Ni3MnSc4O12 (P-1), double counting: following, bands: r2scan, kelvin: 600, wavelength: 633 by r2SCAN+DMFT at 600 K with no U on the anions (remark: as a metal, which may be false) => PM-state gap in the DMFT optical-response calculation 0.0 eV, DMFT-calculated reflectivity R at λ = 633 nm 20 %, α_DMFT(λ = 633 nm) 10.8 per μm, ∫σ_DMFT(ω)dω/∫σ_band(ω)dω for ħω below 0.5 eV 17 %, DMFT solar absorptance of a flat metal surface 79 %, visible light transmittance of a 10 nm metal film (DMFT) 71 %